Calculated properties

compound, space group, theory, result
In₃As₂Sb, I4̄m2, GGA-PBEsol, bulk modulus 51 GPa
InHfNbN₄, Ima2, HSE, calculated least direct gap 1.82 eV